DFT (LDA) predicts that tetragonal zirconium dihydride has an elastic tensor component C13 of 119.8 GPa, an elastic tensor component C33 of 161.3 GPa, an elastic tensor component C44 of 37.54 GPa, a Poisson's ratio (Hill) of 0.388, a longitudinal acoustic velocity (polycrystalline average) of 5.752 km/s and a transverse elastic wave velocity in the polycrystal of 2.463 km/s. DFT-r2SCAN gives La2CrRuO6 [P21/c] a theoretical density of 7.18 g cm⁻³ and an E_coh per atom of 6.25 eV atom⁻¹. DFT-r2SCAN gives Ir3Zn2Ge [P-3m1, trigonal] a current spin polarisation (positive for majority spin) of 0.0 %. CHGNet 0.3.0 (machine-learned potential) predicts that gamma-MoC [P-6m2] (at 20 GPa) has an average volume per atom of 10.0 Å³/atom. DFT-r2SCAN gives hexagonal delafossite YCuO2 an electron effective mass of 0.84 m₀. DFT-r2SCAN gives K2Cd3Pb [P63/mmc, hexagonal] a net magnetization of 0.00 μB per atom. r2SCAN0 gives NaLi(BF4)2 [P-4n2, tetragonal] a calculated direct gap E_g^dir of 11.76 eV, a theoretical density of 2.27 g cm⁻³ and a formation energy with respect to competing phases of 11 meV/atom. Measurements on PtS2 (P-3m1) find a density of 7.85 g/cm³ (300 K) and a cohesive energy of 4.25 eV per atom (heats of formation). r2SCAN+rVV10 gives 1T-PtS2 [P-3m1] a theoretical density of 7.68 g cm⁻³, a formation energy with respect to competing phases of -99 meV/atom and an E_coh per atom of 4.54 eV atom⁻¹. HSEsol predicts that Ba2HfTiSe6 [P3m1] has an average volume per atom of 26.4 Å³/atom. r2SCAN+rVV10 gives NaLu2AuO4 [P-3m1, trigonal] a theoretical density of 9.33 g cm⁻³, a formation energy with respect to competing phases of 54 meV/atom and an E_coh per atom of 5.96 eV atom⁻¹. PBE+D3(BJ) gives magnesium metasilicate [R-3c, rhombohedral] an electron effective mass of 0.37 m₀. Boltzmann equation in PBEsol gives IrAsSe [P213, cubic] an average lattice thermal conductivity at 300 K (PBEsol) of 28.2 W m⁻¹ K⁻¹.